Calculated properties

## Al1 Co1 Ir1 Mn1 (P4$_2$22)
GAM results
remark: doubtful: it includes the strain energy of another functional's geometry
ΔE relative to the F$\bar{4}$3m configuration: 16.99 meV per atom